Simulation summary

monoclinic RbAlP₂Se₇ [#5]
functional: r2SCAN+rVV10
volume: 27.8 Å³/atom

monoclinic Ag₃In₂AlO₆ [#12]
functional: r2SCAN
shear modulus: 41 GPa
Young's modulus: 112 GPa

C3H9Br2ITe [C2/c]
functional: PBEsol
mean electronic relative permittivity: 3.381
long-wavelength refractive index (mean over directions): 1.839

Ta [P-421m]
functional: r2SCAN
plasma energy (a): 1.8 eV
plasma energy (c): 2.0 eV
lab value: Ta (Im-3m): plasma energy 6.2 eV

tetragonal HfAlC₂ [#123], [001] axis strained uniaxially by +2.4%
functional: HSE06
density of states within about 0.2 eV of the Fermi level: 0.508 states/eV per atom
mean Fermi velocity: 4.716 10⁵ m/s
energy relative to the unstrained cell: 6.378 meV/atom
uniaxial stress, positive in tension: 7.013 GPa

monoclinic LiFeMoO₄Cl [#11]
functional: r2SCAN+U
elastic constant (C46): 3.1 GPa

Eu6SeO12 [R-3]
functional: r2SCAN shifted to the HSE06 gap
refractive index at long wavelengths: 2.09
electronic permittivity: 4.37
refractive index at 589 nm: 2.19
birefringence at long wavelengths: 0.102
birefringence at 589 nm: 0.121
Abbe number: 12

SrIn2Sn6 [Cmmm]
functional: r2SCAN
nearest neighbours (Sn–Sn): 2.92 Å
nearest neighbours (In–In): 3.30 Å
nearest neighbours (Sr–Sr): 3.30 Å